We ran GGA-PBEsol on ScPb3B3 (R3m) and found that its unit cell volume (hexagonal axes, Z = 3) is 477.2 Å³.

When GeTiO₃ (#148) is calculated with DFT-LDA, the unit cell volume (hexagonal axes) is 394.2 Å³ and the number of formula units Z is 6.

When Ti₂MoGe (#225) is calculated with r2SCAN meta-GGA, the unit cell volume is 245.4 Å³, the number of atoms in the cell is 16 and the volume per atom is 15.34 Å³.

We ran HSE06 hybrid DFT on forsterite (magnesium orthosilicate) (#62) and found that its unit cell volume is 289.8 Å³, its number of atoms in the cell is 28 and its volume per atom is 10.35 Å³.

When VMoO5 (P4/n) is calculated with rev-vdW-DF2, the unit cell volume is 190.0 Å³ and the number of formula units Z is 2.

We ran AM05 on titanium orthosilicate (#65) and found that its unit cell volume is 109.8 Å³ and its number of formula units Z is 2.

We ran GGA-PBEsol on lithium hexafluorostannate (#162) and found that its unit cell volume is 97.01 Å³ and its number of formula units Z is 1.

We ran r2SCAN+D4 on CsAg2TlCl4 (P2/m) and found that its unit cell volume is 220.2 Å³ and its number of formula units Z is 1.